- Ta3Ga2C2 (R-3m, rhombohedral): DFT (r2SCAN) cell volume (hexagonal axes, Z = 3) 293.4 Å³, volume per atom 13.97 Å³
- NbTiGe (I4/mmm): vdW-DF-cx cell volume 192.5 Å³, number of formula units Z 4
- AsSeCl (P21/m): DFT-LDA cell volume 136.1 Å³, number of atoms in the cell 6, volume per atom 22.68 Å³
- LuOF (P4/nmm): DFT (PBE) cell volume (6 atoms) 81.72 Å³
- cubic GeTe (Fm-3m): DFT-LDA cell volume 200.2 Å³, number of atoms in the cell 8
- CaZn4Cu (Cmmm, orthorhombic): DFT (PBEsol) cell volume 195.7 Å³, number of atoms in the cell 12
- TaNbPd (P4/nmm, tetragonal): MACE-MPA-0 (machine-learned potential) cell volume (Z = 2) 102.3 Å³
- BeSc2S4 (Fd-3m): DFT (r2SCAN) cell volume 1063 Å³, number of formula units Z 8
- Sc3GaN4 (Pmmm, orthorhombic): DFT (PBEsol) cell volume 86.12 Å³, number of formula units Z 1
- RuNi7Ge4 (P-3m1, trigonal): r2SCAN+rVV10 cell volume (12 atoms) 140.0 Å³, volume per atom 11.67 Å³
- Pb2HgSnSe2S2 (Pm, monoclinic): PET-MAD-S 1.6 (machine-learned potential) cell volume (24 atoms) 656.8 Å³, volume per atom 27.37 Å³
- Zr3Ir (Pm-3n): LAK cell volume 164.8 Å³, number of atoms in the cell 8
- CdHgTe2 (R3m, rhombohedral): DFT (r2SCAN) cell volume (hexagonal axes) 424.9 Å³, number of formula units Z 3
- Ni8SiGe3 (P-6m2): DFT (PBE) cell volume 140.7 Å³, number of formula units Z 1, volume per atom 11.73 Å³
- BaZrO3 (barium zirconate) (P21/m, monoclinic): hybrid DFT (HSE06) cell volume 221.8 Å³, number of formula units Z 2
- In3AlAs2Sb2 (Cmm2): BEEF-vdW cell volume (16 atoms) 510.2 Å³, volume per atom 31.89 Å³
- CaFeO2 (C2/m, monoclinic): DFT (PBEsol) cell volume (8 atoms) 89.93 Å³, volume per atom 11.24 Å³
- Ta3V4 (I4/mmm, tetragonal): PET-OMat-S (machine-learned potential) cell volume 218.2 Å³, number of atoms in the cell 14, volume per atom 15.59 Å³
- Zr2NbRh (P4/mmm, tetragonal): MACE-MPA-0 (machine-learned potential) cell volume (Z = 1) 76.56 Å³
- Ag2InAs (P63/mmc): r2SCAN+rVV10 cell volume (8 atoms) 173.8 Å³
- O3-sodium cobalt oxide (R-3m, rhombohedral): DFT (PBE) cell volume (hexagonal axes, Z = 3) 115.7 Å³
- ordered IrAl0.5Ga0.5O4 (Imm2, orthorhombic): DFT (PBEsol) cell volume 239.9 Å³, number of atoms in the cell 24
- GaSe (gallium selenide) (I4/mmm, tetragonal): PET-OMat-S (machine-learned potential) cell volume 169.0 Å³, number of formula units Z 4, volume per atom 21.12 Å³
- In2GaAlSb4 (Amm2, orthorhombic): hybrid DFT (HSE06) cell volume 511.7 Å³, number of formula units Z 2